DFT results

Calculations on Ga4MgO7 in C2/c, #15 with r2SCAN yield a heat capacity at constant volume (50 K) of 31 J/(mol K), a heat capacity at constant volume (100 K) of 89 J/(mol K), a heat capacity at constant volume (200 K) of 170 J/(mol K), a heat capacity at constant volume (298 K) of 218 J/(mol K), a heat capacity at constant volume (600 K) of 274 J/(mol K) and a heat capacity at constant volume (1000 K) of 289 J/(mol K).
With r2SCAN, we obtain for In2IrMg3La3 in P-62m, #189 an energy above hull (E_hull) of 43 meV per atom, an atomisation energy per atom of 3.74 eV/atom, a total density of states (TDOS) at EF of 1.03 per eV per atom, a γ_bare of 21.87 mJ/(mol K²), a theoretical density of 6.24 g/cm^3 and a formation enthalpy with spin-orbit coupling of -0.534 eV/atom.
Calculations on Cu4SiP10 in R3m, #160 with r2SCAN yield an energy above hull (E_hull) of 66 meV per atom, an atomisation energy per atom of 3.73 eV/atom, a total density of states (TDOS) at EF of 0.04 per eV per atom, a γ_bare of 1.3 mJ/(mol K²) and a theoretical density of 3.94 g/cm^3.
Calculations on AuV4GeC2 in P-6m2, #187 with r2SCAN yield an energy above hull (E_hull) of 31 meV per atom, an atomisation energy per atom of 5.63 eV/atom, a total density of states (TDOS) at EF of 0.65 per eV per atom, a γ_bare of 12.16 mJ/(mol K²), a theoretical density of 8.55 g/cm^3 and a formation enthalpy with spin-orbit coupling of -0.490 eV/atom.